First-principles data

Crystal, Symmetry, Theory, Crystal density [g/cm^3], Formation energy ΔE_cp relative to the most competing phases [meV per atom], Density of states at the Fermi level [per eV per atom]
La2PI2, "P-3m1, no. 164", rev-vdW-DF2, 5.35, -49, 0.38